First-principles data

crystal & space group & case & theory & remark & result \\
\hline
Ca2GaN & Cmcm & - & r2SCAN meta-GGA & - & reflectance (450 nm) 37 %; reflectance (550 nm) 37 %; reflectance (633 nm) 45 %; reflectance (650 nm) 46 % \\
CTe$_2$ & Pbcn & (001)-plane biaxial strain: -1.2% & DD-PBE0 & - & computed smallest direct gap 1.705 eV \\
Fe$_4$CoMn$_4$ & I4/mmm & - & SevenNet-l3i5 (machine-learned potential) & - & shear modulus (Hill average) 110.7 GPa; Young's modulus (Hill average) 289.4 GPa; elastic constant C11 469.3 GPa; elastic constant C12 53.61 GPa; elastic constant C13 219.4 GPa; elastic constant C33 337.0 GPa \\
WO3 & P21/c & interstitial H, in the growth that favours it most & r2SCAN with HSE06 band edges & - & formation energy with Fermi level at valence band top (charge +1) -2.52 eV; formation energy with Fermi level at valence band top (charge 0) 0.56 eV \\
Sr$_2$VN$_3$ & C2/c & hydrogen in an interstitial position (H$_\text{i}$) & DD-RSH-CAM & - & transition level above valence band (+1/0) 1.95 eV; transition level above valence band (0/-1) 2.87 eV \\
vacancy-ordered double perovskite Cs2HfBr6 & Fm-3m & - & r2SCAN meta-GGA & - & mean electronic relative permittivity 3.138; long-wavelength refractive index (mean over directions) 1.772; birefringence (extraordinary less ordinary index) 0.000 \\
SrCuSb & I41md & - & r2SCAN+rVV10 & - & states at Fermi level with spin-orbit coupling 0.18 per eV per atom \\
hexagonal ZnO(10$\bar{1}$0) grown on 4H SiC(11$\bar{2}$0) & - & - & HSE06 hybrid DFT & this method missed its lab check & valence offset (film less substrate) -2.06 eV; conduction offset (film less substrate) -2.66 eV \\
Tm$_3$B$_5$O$_{12}$ & Pmna & chlorine incorporated on the oxygen sublattice (ClO), Wyckoff position 4h (0, 0.24, 0.93), at the chemical potential limit most favourable to the defect & r2SCAN with HSE06 band edges & - & formation energy with Fermi level in mid gap 2.41 eV \\
Nb$_2$MnRh$_3$ & Cmmm & - & r2SCAN meta-GGA & - & colour CIELAB (L*) 82; colour CIELAB (a*) 0.00; colour CIELAB (b*) 0.00; colour CIELAB (C*) 0.00 \\
AuAl & P2$_1$/m & temp. 300 K & r2SCAN meta-GGA & - & median free path (heat carriers) 24 nm; median speed (heat carriers) 1.8 km/s; median lifetime (heat carriers) 12 ps \\
Nb4BAs3 & P63/mmc & (10-17) surface & DFT (PBEsol) & - & surface energy 2.23 J/m² \\